Calculated properties

r2SCAN gives KYS2 [R-3m] a volume of the unit cell (hexagonal axes, 12 atoms) of 310.3 Å³.